DFT results

We ran HSE06 with spin-orbit coupling on In4Bi3Sb (P-43m) and found that its band gap by HSE06 with spin-orbit coupling is 0.00 eV and its inversion energy by HSE06 (negative if inverted) is -1.61 eV.